WC gives trigonal HgCdMgSe3 (space group P3m1) (remark: doubtful: it includes the strain energy of another functional's geometry) an energy of formation of -0.66 eV/atom. r²SCAN+rVV10 predicts that C2H10Cl2N2O (space group P21/c) has a distance to the next valence band of 0.00 eV. r²SCAN with hybrid band edges gives amorphous La0.6Si0.4O1.46N0.16 on 4H-SiC (remark: a learned potential made the glass) a hole barrier of 0.919 eV. r²SCAN gives orthorhombic Co6MnTi5 (space group Cmmm) a plasma frequency of 2.92 eV, a rms Fermi velocity of 3.09 ×10⁵ m/s, a resistivity times mean free path of 19.5 ×10⁻¹⁶ Ω m², a lowest plasma frequency of 2.85 eV, a highest plasma frequency of 3.01 eV and a resistivity times mean free path along best axis of 18.2 ×10⁻¹⁶ Ω m². BEEF-vdW gives monoclinic NiPdGe2 (space group P21/m) a density of states within about 0.2 eV of the Fermi level of 0.360 states/eV per atom. HSE gives a vacancy on the molybdenum sublattice in trigonal MoSeS (space group P-3m1) a transition level above valence band (0/-1) of 0.33 eV, a transition level below conduction band (0/-1) of 0.93 eV, a transition level above valence band (-1/-2) of 1.01 eV and a transition level below conduction band (-1/-2) of 0.26 eV. r²SCAN+rVV10 gives Mg2NF (001) grown on tetragonal ZrO2 (001) a work of separation of 0.84 J/m², a shortest distance across of 2.05 Å and an interface dipole of -0.57 eV. r²SCAN predicts that tetragonal Pt2Sc2Ca (space group I4/mmm) has an elastic constant (C11) of 111 GPa, an elastic constant (C12) of 74.6 GPa, an elastic constant (C13) of 76.4 GPa, an elastic constant (C33) of 146 GPa, an elastic constant (C44) of 17.8 GPa and an elastic constant (C66) of 35.3 GPa.